Calculated properties

We ran PET-OMat-S (machine-learned potential) on Pb2CGe (P-4m2) and found that its volume of the unit cell (4 atoms) is 104.2 Å³.
We ran PET-OMat-S (machine-learned potential) on Hf6BSnSi (P-6) and found that its conventional cell volume (Z = 1) is 171.8 Å³.
We ran GGA-PBEsol on VMoO2 (R-3m) and found that its unit cell volume (hexagonal axes) is 124.2 Å³ and its number of atoms in the cell is 12.
When BaCu4P2 (C2/m) is calculated with r²SCAN+SOC, the unit cell volume (14 atoms) is 242.1 Å³.